Simulation summary

C2Cs2O6Zn [I-42d] was studied in r2SCAN, where its volume of the unit cell (44 atoms) equals 731.3 Å³.
Within HSE06, NiPdSn4 [P4/mmm] is found to have a volume of the unit cell of 127.5 Å³ and a number of formula units Z of 1.
CsBePO4 [F-43m] was studied in r2SCAN, where its volume of the unit cell equals 399.0 Å³ and its number of formula units Z equals 4.
Within EAM (force field), WMo [Amm2] is found to have a volume of the unit cell of 190.0 Å³ and a number of formula units Z of 6.